With r2SCAN, we obtain for Sn2SrSb2As4 [P-3m1, no. 164] a decomposition energy ΔE_d (compound minus competing phases) of 22 meV per atom and an electronic density of states at the Fermi level N(E_F) of 0.04 per eV per atom. With r2SCAN, we obtain for Hf4GeAs [P4/mcc, no. 124] a plasma energy ħω_p of 3.84 eV, a Fermi velocity v_F (rms) of 5.66 ×10⁵ m/s, a product of resistivity and mean free path of 20.4 ×10⁻¹⁶ Ω m², a ħω_p,min of 2.31 eV, a maximum plasma frequency of 5.80 eV and a ρ_0λ along the best axis of 9.68 ×10⁻¹⁶ Ω m². Calculations on NiRh2Pt [P4/mmm] with r2SCAN yield an occupation n_3d per Ni atom of 8.7, an occupied Ni 3d band centre relative to E_F of -2.26 eV, an occupation n_4d per Rh atom of 8.2, an occupied Rh 4d band centre relative to E_F of -2.92 eV, an occupation n_5d per Pt atom of 8.9 and an occupied Pt 5d band centre relative to E_F of -3.99 eV. With r2SCAN, we obtain for MoSnO3 [R-3, no. 148] a calculated band gap of 0.00 eV. With r2SCAN+rVV10, we obtain for VS2 (vanadium disulfide) [P63/mmc, no. 194] a cell volume per atom of 17.5 A^3/atom. With r2SCAN, we obtain for the (11-20) surface of Ba2GaTaO6 [P-3m1] (remark: may be polar) a surface energy per unit area of 2.06 J/m^2. With LDA, we obtain for La5CoSn [P4/mmm] a DOS near E_F (about ±0.2 eV) of 1.327 states/eV per atom. Calculations on Er2Tl3SbS6 [C2/m, no. 12] with r2SCAN+rVV10 yield a ⟨V_Bader⟩(Tl) of 29.1 Å³, a ⟨V_Bader⟩(Er) of 14.9 Å³, a ⟨V_Bader⟩(Sb) of 19.8 Å³ and a ⟨V_Bader⟩(S) of 27.8 Å³. Calculations on D019 MoRh3 [P63/mmc] with r2SCAN yield a ħω_p of 4.9 eV, an rms Fermi velocity √⟨v_F²⟩ of 0.39 ×10⁶ m/s, a total DOS at the Fermi level (both spins) of 0.85 per eV per atom, an electron-phonon coupling strength of 0.46, an electron–phonon transport coupling constant λ_tr of 0.44 and a phonon energy ħω where cumulative λ_tr(ω) reaches λ_tr/2 of 22 meV. Calculations on F_O in t-lanthanum vanadate (optimal growth conditions for forming the defect) with r2SCAN with HSE06 band edges yield a formation energy with the Fermi level at midgap of -0.07 eV. With r2SCAN, we obtain for Nb3TiSc3N8 [R-3m, no. 166] an intensity reflection coefficient at 450 nm of 38 %, an intensity reflection coefficient at 550 nm of 31 %, an intensity reflection coefficient at 633 nm of 30 % and an intensity reflection coefficient at 650 nm of 30 %. With r2SCAN, we obtain for PdCeSb2 [P4/nmm, no. 129] a modulus of rigidity (G) of 31.5 GPa, an elastic modulus (E) of 80.7 GPa, a Poisson's coefficient ν of 0.28, a mass density of 8.16 g/cm3, a K of 60.9 GPa and a universal anisotropy index (5G_V/G_R + K_V/K_R − 6) of 0.02. With r2SCAN + SOC, we obtain for RuSi2 [Cmce, no. 64] (remark: The undoped crystal's own electrons and holes change the coefficient by 10 μV/K or more up to 10¹⁸ per cm³ at 900 K, and the second set's often at heavier doping and lower temperature too. Those values hang on the gap, and on giving electrons and holes the same relaxation time. HSE06 gives these bands a gap of 1.13 eV) an undoped Seebeck coefficient at 600 K of 532 uV/K and an undoped Seebeck coefficient at 900 K of 368 uV/K. With r2SCAN, we obtain for Ru2FeMn [Imm2, no. 44] a formation energy from the elements of 0.03 eV/atom. With r2SCAN, we obtain for ZnIrCoNb [F-43m, no. 216] an occupation n_3d per Zn atom of 9.9 and an occupied Zn 3d band centre relative to E_F of -7.31 eV. With r2SCAN, we obtain for the 189Os Mössbauer spectrum of LiCa3OsO6 [R-3c] an Os isomer shift relative to a ¹⁸⁹Ir source of -0.33 mm/s. Calculations on Al3InP3As [Amm2, no. 38] with HSE06 yield a calculated band gap of 2.02 eV. Calculations on F-43m AlP(110) on Cmc21 Bi2SiO5(110) with r2SCAN+rVV10 with HSE06 band edges yield a valence band offset E_v(AlP) − E_v(Bi2SiO5) of 1.82 eV. Calculations on SrTlBr2Cl [Cmcm, no. 63] with r2SCAN+rVV10 yield a ⟨q_Bader⟩(Tl) of 0.73 e, a ⟨q_Bader⟩(Sr) of 1.60 e, a ⟨q_Bader⟩(Br) of -0.76 e and a ⟨q_Bader⟩(Cl) of -0.79 e. With r2SCAN, we obtain for Al16Mg13 [I-43m, no. 217] a ⟨q_Bader⟩(Mg) of 1.43 e and a ⟨q_Bader⟩(Al) of -1.16 e. Calculations on NbGd3O7 [P-1, no. 2] (T/K = 300) with r2SCAN yield a median free path of the heat carriers of 24 nm, a median group velocity of heat-carrying phonons of 2.8 km s⁻¹ and a median lifetime of the phonons responsible for heat conduction of 7.4 ps. Calculations on AgAuO·H2O [P1] with r2SCAN+rVV10 yield a mass density of 8.74 g/cm3, a decomposition energy ΔE_d (compound minus competing phases) of 41 meV per atom, a crystal binding energy relative to isolated atoms of 3.48 eV/atom and an electronic density of states at the Fermi level N(E_F) of 0.06 per eV per atom. With r2SCAN, we obtain for AuAg2Ca [Cmcm, no. 63] a closest Ag–Ag contact distance of 2.77 Å, a minimum silver–gold bond distance d_min of 2.80 Å and a minimum calcium–gold bond distance d_min of 3.00 Å. With r2SCAN+rVV10 with HSE06 band edges, we obtain for the cubic SrO(100)/orthorhombic K2S3(010) interface a valence band offset E_v(SrO) − E_v(K2S3) of -0.745 eV and a conduction band offset E_c(SrO) − E_c(K2S3) of 1.66 eV.